Within HSE06, SrTa2O6 (P4/mmm) (carriers: electrons) is found to have a HSE06 conduction-band effective mass in the light-mass direction of 0.30 m_0, an effective mass m* of electrons along the axis of largest mass from the HSE06 hybrid functional of 6.73 m_0, an assured electron density-of-states effective mass (HSE06) of 0.76 m_0, an electron Fermi-surface complexity factor calculated with the HSE06 hybrid functional of 2.2, an assured electron Fermi-surface complexity factor N_v*K* at the HSE06 level of 2.2 and a minimum same-k energy spacing from the lowest conduction band to the next near the conduction band minimum in HSE06 of 0.08 eV.